r²SCAN run on rhombohedral Y₂Fe₃Co (R3̄m, No. 166) finished: magnetic moment = 1.14 μB per atom
r²SCAN+rVV10 run on hexagonal WSe₂ (P6̄m2, No. 187), T/K = 600 finished: median MFP of heat-carrying phonons = 71 nm, median heat-carrier speed = 2.6 km/s, median relaxation time τ of the heat carriers = 24 ps
r²SCAN run on Ca2HgO2Br2 (C2/m) finished: m* of holes at 14° from the c-axis = 0.88 m₀, m* of holes at 14° from the normal to (100) = 2.0 m₀, effective mass of holes in the b direction = 2.2 m₀
r²SCAN run on D019 WIr3 (P63/mmc), dilute Cu solute finished: ΔH_sol(Cu) = -0.19 eV, ΔH_sol(Cu) at saturation = -0.19 eV, change in crystal volume on incorporating a single copper impurity = -2.3 Å^3, enthalpy of solution at saturation relative to that from the pure element = 0.00 eV